Computed values

When AuHSe in #2 is calculated with rev-vdW-DF2, the unit cell volume is 123.0 Å³ and the number of atoms in the cell is 6.
When NiFe in #123 is calculated with DFT-PBEsol, the unit cell volume (6 atoms) is 64.36 Å³ and the volume per atom is 10.73 Å³.
When K3Cr4F12 in #148 is calculated with r2SCAN+U+rVV10, the unit cell volume (hexagonal axes, Z = 3) is 808.8 Å³.
When LiZrPd in #129 is calculated with DFT-r2SCAN, the unit cell volume is 105.2 Å³, the number of formula units Z is 2 and the volume per atom is 17.53 Å³.